Formula; Symmetry; Case; Method; Remark; Result
Hf2MoRu; P4/mmm; -; r²SCAN; -; formation enthalpy -0.41 eV atom⁻¹
NdOSbZn; P4/nmm; -; r²SCAN; -; "DOS effective mass md* of the conduction band 0.31 m_e; conduction band effective density of states Nc at 300 K 4.4e+18 per cm³; energy difference between the first and second conduction bands 0.97 eV; effective mass (holes) 0.34 m_e; density-of-states mass md* for holes 2.6 m_e; effective valence band density of states (300 K) 1.1e+20 per cm³"
MnO6OsTl2; Fm-3m; -; r2SCAN+U; -; Fermi-level density of states g(EF) in the presence of SOC 0.06 per eV per atom
Br2FPZn3; Pm; -; r2SCAN+rVV10; -; energy separation ΔE to the next valence band 0.48 eV
DyGaI6Tl2; R3; -; r2SCAN+rVV10; 4f levels left out; "energy above the hull (EAH) 68 meV atom⁻¹; volumetric mass density 5.50 g/cm³; formation enthalpy with spin-orbit coupling -0.916 eV atom⁻¹"
magnesium hexafluorostannate; R-3; (11-20) slab, film 5.3 angstroms in thickness; HSE12; doubtful: the cells may differ in a second way, such as a distortion that only some of them made, so their differences needn't come from the stated change; theoretical minimum direct band gap 8.270 eV
B4Fr2GeO9; C2; -; r2SCAN shifted to the HSE06 gap; -; "zero-frequency electronic refractive index 1.63; high-frequency relative permittivity 2.65; n(589 nm) 1.64; birefringence in the long-wavelength limit 0.027; birefringence at a wavelength of 589 nm 0.028; νd 71"
L10 TiGa; P4/mmm; -; r²SCAN; -; "shear elastic modulus 81 GPa; elastic modulus 201 GPa"
C3FeO3S; P-1; -; r2SCAN+rVV10; -; "nearest-neighbour C–O distance 1.14 angstrom; nearest-neighbour Fe–C distance 1.76 angstrom; shortest S–S distance 2.02 angstrom"
YSc7; Immm; -; r²SCAN; -; "average volume of yttrium atoms by Bader partitioning 29.6 Å³; average volume of scandium atoms by Bader partitioning 25.6 Å³"
LaAgSnSe3; P21/m; -; r2SCAN+rVV10; -; stiffness matrix element C46 -3.1 GPa
Ni8Cu2Au; C2/m; -; optPBE-vdW; -; total magnetic moment per atom 0.35 μB per atom
MoS4Se2W2; P-6m2; -; r2SCAN+rVV10; -; "effective valence band density of states (300 K) 1.8e+19 per cm³; energy separation ΔE to the next valence band 0.05 eV"
O5PW; P212121; -; r2SCAN+U; -; "⟨q_Bader⟩(W) 3.02 e; ⟨q_Bader⟩(P) 3.93 e; ⟨q_Bader⟩(O) -1.39 e"
ScPd5Al; P4/mmm; -; r²SCAN; -; "n(Sc 3d) per atom summed over filled states 1.7; occupied Sc 3d band centre relative to EF -2.43 eV; n(Pd 4d) per atom summed over filled states 9.4; occupied Pd 4d band centre relative to EF -2.69 eV; n(Al 3p) per atom summed over filled states 2.1; occupied Al 3p band centre relative to EF -3.02 eV"
Co5Nb; F-43m; -; r²SCAN; -; "unscreened Drude plasma frequency ħω_p 3.06 eV; lowest plasmon frequency 9.73 eV; quasi-static Q_LSPR (−ε1/ε2) at 633 nm 0.10; solar absorptance of an opaque sample 36 %; T_lum (film thickness 10 nm) 19 %; interband ε2 averaged over 800–2500 nm 65"